Calculated properties

## intermetallic Mg5IrAu2 in Pbam
DFT (r2SCAN) results
formation energy per atom: -0.46 eV/atom

## intermetallic Ca4CuZn3 in Pmm2
DFT (r2SCAN) results
Cu 3d orbital occupancy per atom: 9.9
band center ε_3d − E_F of occupied Cu states: -3.04 eV
Zn 3d orbital occupancy per atom: 10
band center ε_3d − E_F of occupied Zn states: -7.38 eV

## intermetallic Ba6NiAg in P-31c
DFT (r2SCAN) results
bulk modulus: 12 GPa

## LiEu2Al(CN2)4 in C2/c
DFT (r2SCAN) results
N_v at 300 K: 2.3e+21 per cm³
energy offset ΔE to the next same-spin valence band: 0.00 eV

## Sc3Ru3SiSb2 in P-62m
DFT (r2SCAN) results
ρλ product along the least favorable axis: 162 ×10⁻¹⁶ Ω m²

## wurtzite BeO in P63mc, V(O) defect
hybrid DFT (HSE06) results
remark: some electrons of v_O(-4) may be the host's own; v_O(-4) has rearranged away from the named sites; v_O(-4) may not be converged; the host may rearrange around v_O(-4)
(−2/−4) defect level above the top of the valence band: 8.83 eV
(−2/−4) defect level below the bottom of the conduction band: 0.74 eV

## K2Pb2Te3 (potassium lead telluride) in Pnma, (210) facet
r²SCAN+rVV10 results
surface formation energy: 0.30 J m-2

## Sr2CaLaPt in P4/mmm
DFT (r2SCAN) results
formation energy per atom: -0.44 eV/atom

## Na4ZrSe4 (sodium zirconium selenide) in P42/nmc
r²SCAN+rVV10 results
flatness of the Wulff construction: 1

## CuNbS3 (copper niobium sulfide) in Pnma, electrons in the conduction band
r²SCAN+SOC results
remark: The undoped crystal's own electrons and holes change the coefficient by 10 μV/K or more up to 10¹⁹ per cm³ at 600 K and up to 10²⁰ at 900 K, and the second set's often at heavier doping and lower temperature too. Those values, of which some even have their sign reversed, hang on the gap, and on giving electrons and holes the same relaxation time. r2SCAN usually makes a gap too narrow
thermopower S with 1e+19 carriers/cm³ at 600 K: -410 uV/K
thermopower S with 1e+20 carriers/cm³ at 600 K: -317 uV/K
thermopower S with 1e+21 carriers/cm³ at 600 K: -132 uV/K

## intermetallic Ni5Pd3 in P4/mmm
DFT (PBEsol) results
majority-spin plasma energy: 4.7 eV
density of states at the Fermi energy in the majority spin channel: 0.20 per eV per atom
e–ph coupling parameter λ_maj of majority-spin electrons: 0.10
transport EPC parameter in the majority spin channel: 0.091
minority-spin plasma energy: 3.7 eV
minority-spin density of states at the Fermi level: 1.49 per eV per atom

## intermetallic RuIr2Ga3 in Cmmm
DFT (r2SCAN) results
average interband dielectric loss factor ε″ over the 800–2500 nm band: 14